First-principles data

We ran r²SCAN+rVV10 on Ti2TcIr (Fm-3m) and found that its cell volume V (16 atoms) is 233.3 Å³ and its volume per atom is 14.58 Å³.

When NiPd$_3$ (No. 221) is calculated with PBE, the cell volume V (Z = 1) is 57.34 Å³ and the volume per atom is 14.34 Å³.

When F$_2$O$_2$Te (No. 167) is calculated with r2SCAN, the cell volume V (hexagonal axes) is 1097 Å³ and the number of atoms in the cell is 90.

We ran HSE06 on Br$_2$GeI$_2$Rb$_2$ (No. 139) and found that its cell volume V is 566.8 Å³ and its number of formula units Z is 2.